Ce2USe3S3 (P-62m) / r2SCAN / shortest U–S bond length 2.78 angstrom / shortest Ce–S bond length 2.87 angstrom / shortest U–Se bond length 3.03 angstrom
Nb9MoO25 (C2) / r²SCAN+U / shortest Mo–O bond length 1.77 angstrom / shortest Nb–O bond length 1.81 angstrom
Fe8Al (I4/mmm) / r2SCAN / smallest iron–iron separation d_min 2.42 angstrom / shortest Fe–Al bond length 2.53 angstrom
Zr2MnRu5Si2 (P4/mbm) / r2SCAN / shortest Ru–Si bond length 2.33 angstrom / shortest Mn–Ru bond length 2.66 angstrom / shortest Zr–Si bond length 2.72 angstrom
RuPdZnSn (Pmmm) / r2SCAN / shortest Pd–Zn bond length 2.69 angstrom / shortest Ru–Sn bond length 2.69 angstrom
RbNaSeO3 (P-3m1) / r2SCAN / shortest Se–O bond length 1.70 angstrom / shortest Na–O bond length 2.46 angstrom / shortest Rb–O bond length 3.00 angstrom
Ca3AgGe3 (Cmcm) / r2SCAN / smallest germanium–germanium separation d_min 2.59 angstrom / shortest Ag–Ge bond length 2.75 angstrom / shortest Ca–Ge bond length 3.11 angstrom
Ni3Co3Te2O16 (Cm) / r²SCAN+U / shortest Ni–O bond length 1.84 angstrom / shortest Co–O bond length 1.85 angstrom / shortest Te–O bond length 1.89 angstrom